Al$_{6}$Ni$_{6}$Ti (Immm) by DFT (r2SCAN) → total magnetic moment 1.61 μB/formula unit
HfRbO$_{2}$F (Pmma) by r2SCAN+rVV10 → magnetic moment per formula unit 0.00 μB
Mn4Pt15Zn (P4/mmm) by DFT (r2SCAN) → net magnetic moment 18.11 μB per formula unit
RuCu$_{2}$Te$_{3}$ (R$\bar{3}$m) by r2SCAN+rVV10 → magnetic moment 0.00 μB per formula unit
Ni$_{4}$Co$_{4}$Mn (I4/mmm) by DFT (LDA) → net magnetic moment 10.73 μB/formula unit
Fe3Sn (P63/mmc) by DFT (LDA) → magnetic moment 6.21 μB/formula unit
PdY$_{3}$Ge$_{3}$ (Imm2) by DFT (r2SCAN) → net moment per formula unit 0.00 μB
GaCrMgO$_{4}$ (Imma) by DFT-PBEsol (remark: not the ground state) → total spin moment 3.00 μB/formula unit
Fe$_{8}$Ir (I4/mmm) by DFT-PBEsol (remark: doubtful) → total magnetic moment per formula unit 0.37 μB
FeNaO$_{2}$ (R3) by DFT (r2SCAN) → net magnetic moment 0.00 μB/formula unit
In$_{3}$Na$_{3}$Te$_{2}$Se$_{4}$ (R3m) by DFT-PBEsol → magnetic moment 0.00 μB/formula unit
L12 NiFe$_{3}$ (Pm$\bar{3}$m) by DFT-PBE → magnetic moment 6.2 μB per formula unit